formula & space group & theory & electronic DOS in a window of about ±0.2 eV centered on the Fermi energy [states/eV per atom] \\
\hline
Ca$_2$TaO$_3$ & #71 & HSE06 hybrid DFT & 0.260 \\